Simulation summary

Q: What does r2SCAN give for Ta$_{3}$Nb$_{2}$W$_{3}$ in Immm, no. 71?
A: The unit cell volume (Z = 2) is 273.3 Å³.

Q: What does r2SCAN+SOC give for Hf$_{2}$Ti$_{2}$CN in Cmmm, no. 65?
A: The volume of the unit cell (12 atoms) is 170.6 Å³ and the volume per atom is 14.22 Å³.

Q: What does r2SCAN give for anticotunnite dilithium sulfide?
A: The conventional cell volume (12 atoms) is 172.8 Å³ and the volume per atom is 14.40 Å³.

Q: What does r2SCAN give for Rh$_{3}$PtP$_{2}$ in P-4m2, no. 115?
A: The unit cell volume is 85.32 Å³, the number of atoms in the cell is 6 and the volume per atom is 14.22 Å³.

Task: estimate the r2SCAN result for La$_{2}$LuTiO$_{6}$ in P2$_{1}$/c, no. 14.
Answer: unit-cell volume 270.8 Å³ and number of formula units Z 2

Q: What does PBEsol give for Ta$_{5}$Nb$_{4}$ in Fmmm, no. 69?
A: The cell volume (36 atoms) is 633.9 Å³.

Task: estimate the SevenNet-0 (machine-learned potential) result for Pb6SiO8 in F-43m.
Answer: unit-cell volume (Z = 4) 1237 Å³

Task: estimate the r2SCAN+D3(BJ)-ATM result for calcium indium oxide in Cmcm, no. 63.
Answer: conventional cell volume 351.5 Å³, number of atoms in the cell 28 and volume per atom 12.55 Å³

Q: What does r2SCAN give for Mg$_{5}$In$_{2}$Ga$_{2}$ in Cmce, no. 64?
A: The unit cell volume is 788.0 Å³, the number of formula units Z is 4 and the volume per atom is 21.89 Å³.

Task: estimate the PET-OMAD-S (machine-learned potential) result for ScAg$_{2}$Cd in Fm-3m, no. 225.
Answer: unit-cell volume 293.7 Å³ and number of atoms in the cell 16

Q: What does PBE give for CsCoHfI$_{7}$ in R3m, no. 160?
A: The conventional cell volume (hexagonal axes) is 1312 Å³ and the number of formula units Z is 3.

Q: What does GAM give for NaIn$_{3}$P$_{2}$Te$_{2}$ in P-4m2, no. 115?
A: The unit cell volume is 262.7 Å³ and the number of formula units Z is 1.